DFT results

compound & space group & functional & calculated energy band gap [eV] \\
\hline
ordered MoGe$_{0.5}$Si$_{1.5}$ & P4mm & r²SCAN+SOC & 0.0 \\
ordered Ru$_2$Ge$_{0.5}$Si$_{0.5}$ & P4/mmm & LDA & 0.0 \\